DFT results

- Ba₂IrTaO₆ (Fm-3m, No. 225), at T = 600 K: r2SCAN phonon frequency below which 50% of the heat is carried for a grain size of 100 nm 109 cm⁻¹, phonon frequency below which 90% of the heat is carried for a grain size of 100 nm 326 cm⁻¹